Computed values

crystal	space group	system	functional	result
MnCaAsH	R-3m	-	r2SCAN, averaged at 300 K	average hole effective mass 0.73 m0
Cu4OSe	P-43m	(110) facet, thickness t = 9.9 Å	PBE	calculated band gap 0.00 eV
Sr2BiO6As	Cmc21	-	PBE	volumetric mass density 5.36 g/cc; energy above the lowest-energy combination of other phases -24 meV/atom; cohesive energy of the solid 4.84 eV/atom
cubic BaF2	Fm-3m	at 7.5 GPa	PBEsol+D3(BJ)	effective mass of electrons 0.47 m0